{"formula": "Cs2AgScCl6", "sg": "Fm-3m", "xc": "r2SCAN+rVV10", "maximum chlorine nuclear quadrupole resonance (NQR) frequency [MHz]": 7.73}
{"formula": "IrTe2", "sg": "P-3m1", "xc": "r2SCAN+rVV10", "DOS at EF with SOC [per eV per atom]": 0.54}
{"formula": "Cu2CdZrTe4", "sg": "Aem2, no. 39", "xc": "DFT (LDA)", "volume [Å³ per atom]": 28.9}
{"formula": "4H-SiC", "sg": "P63mc", "case": "As on Si's site next to interstitial N", "xc": "DFT-r2SCAN", "remark": "N_i can rearrange into a lower defect", "E_bind (positive if bound) for As_Si⁺ + N_i⁺ -> (As_Si–N_i)²⁺ [eV]": -0.55, "E_bind (positive if bound) for As_Si⁺ + N_i⁰ -> (As_Si–N_i)⁺ [eV]": 0.12, "E_bind (positive if bound) for As_Si⁺ + N_i⁻ -> (As_Si–N_i)⁰ [eV]": 0.52}
{"formula": "ZrFePt4", "sg": "F-43m, no. 216", "xc": "SevenNet-0 (machine-learned potential)", "volume [Å³ per atom]": 17.0}
{"formula": "Sr2MnMoO6", "sg": "I4/m", "case": "(100) surface, ending in half a plane of O over half a plane of O and Sr2MnMoO2, from the bulk band edges", "xc": "r2SCAN+U", "surface ionization energy [eV]": 4.24}
{"formula": "ReGaSi", "sg": "P4/nmm, no. 129", "xc": "r2SCAN+SOC", "spin splitting of the valence band [meV]": 0.00, "valence-band spin-splitting constant [eV Å]": 0.00, "SOC-induced conduction-band spin splitting [meV]": 0.00, "spin-splitting coefficient α for conduction electrons [eV Å]": 0.00}
{"formula": "C12H9CdN3O4", "sg": "P-1, no. 2", "xc": "r2SCAN+rVV10", "stiffness coefficient c44 [GPa]": 6.4, "stiffness coefficient c55 [GPa]": 7.0, "stiffness coefficient c66 [GPa]": 2.5, "stiffness coefficient c14 [GPa]": 0.3, "stiffness coefficient c15 [GPa]": 1.6, "stiffness coefficient c16 [GPa]": -2.1}
{"formula": "YTiSbO6", "sg": "P312, no. 149", "case": "evaluated at temperature T = 600 K", "xc": "DFT-r2SCAN", "κ_lat [W/(m·K)]": 4.3, "lattice thermal conductivity without isotope scattering [W/(m·K)]": 4.3, "lattice thermal conductivity κL for 100 nm grains [W/(m·K)]": 3.3, "lattice thermal diffusivity [mm²/s]": 1.4, "constant-volume heat capacity [MJ/(m³ K)]": 3.05, "heat-capacity-weighted relative anharmonic linewidth (% of phonon frequency)": 3.8}
{"formula": "Ti2RhIrAs2", "sg": "Pm, no. 6", "case": "Rh vacancy defect, 1a site at (0.19, 0, 0.56)", "xc": "DFT-HSE06", "remark": "further charges may be stable", "(+/0) thermodynamic transition level above the valence band edge [eV]": 0.99, "(+/0) thermodynamic transition level below the conduction band edge [eV]": 0.73, "(0/-) thermodynamic transition level above the valence band edge [eV]": 1.01, "(0/-) thermodynamic transition level below the conduction band edge [eV]": 0.71}
{"formula": "CrGe2F6", "sg": "P-1", "case": "sheet, 2 layers", "xc": "rVV10", "cleavage energy [J m-2]": 0.27}
{"formula": "Mn2CrSe6", "sg": "C2/m", "case": "at 600 K", "xc": "r2SCAN+rVV10", "remark": "metallic, and in good metals electrons carry most of the heat; the lattice part leaves out scattering by electrons, so may be too high", "single-grain lattice thermal conductivity κl (a axis, 100 nm grain) [W/(m·K)]": 2.8, "phonon thermal conductivity in the b direction inside one 100 nm grain [W/(m·K)]": 6.5, "phonon thermal conductivity in the c direction inside one 100 nm grain [W/(m·K)]": 2.4}
{"formula": "C7H4O2ClF", "sg": "P-1, no. 2", "xc": "r2SCAN+rVV10", "electron effective mass m* [m_0]": 5.20}
{"formula": "RuWO4", "sg": "Pnc2, no. 30", "xc": "r2SCAN+U", "theoretical electronic band gap [eV]": 0.00}
{"formula": "VFe11Si4", "sg": "R-3m, no. 166", "xc": "DFT-r2SCAN", "volume scaling exponent of the magnetic moment": 2.26, "incompressibility K [GPa]": 165}
{"formula": "CoNiCuGa", "sg": "F-43m", "xc": "r2SCAN+SOC", "m_orb(Co) for M ∥ [1 −1 1] [μB]": 0.059, "m_orb(Ni) for M ∥ [1 −1 1] [μB]": -0.004, "m_orb(Co) for M ∥ [110] [μB]": 0.057, "m_orb(Ni) for M ∥ [110] [μB]": 0.005}